DFT results

Calculations on V₂FeCo (P4/mmm) with r²SCAN + SOC yield a spin magnetisation of 0.29 T. Calculations on TiSn2SiO6 (R3m) with hybrid DFT (HSE06) yield a formation energy of -2.04 eV per atom. With r²SCAN+rVV10 with HSE06 band edges, we obtain for interstitial Cu in CuTiPSe5 (P-1) (in the growth that favours it most) a formation energy with Fermi level at valence band top (charge +1) of 0.01 eV and a formation energy with Fermi level at valence band top (charge 0) of 0.54 eV. With DFT (r2SCAN), we obtain for LaPd4Ge (Cmmm) a shear modulus of 37.1 GPa, a Young's modulus of 102 GPa, a Poisson ratio of 0.38, a density of 9.72 g/cm³, a hydrostatic bulk modulus of 136 GPa and a universal anisotropy index of 0.98.